First-principles data

* Sr3TeO6 (P21/c, No. 14): r2SCAN+rVV10 self-trapped electron level depth 2.31 eV, electron self-trapping energy 0.79 eV, EST (electron localised on a metal or metalloid) 0.79 eV